ordered Mg0.2Cd0.8S in R3m by r2SCAN+rVV10 and r2SCAN -> effective LO phonon energy ħω_LO 39 meV
ordered Hf0.25Zr0.75S2 in R-3m by r2SCAN+rVV10 and r2SCAN -> effective LO phonon energy ħω_LO 38 meV
PdRb2CsF5 in P4/mbm by r2SCAN -> effective LO phonon energy ħω_LO 21 meV
hexagonal Na3P by r2SCAN -> effective LO phonon energy ħω_LO 30 meV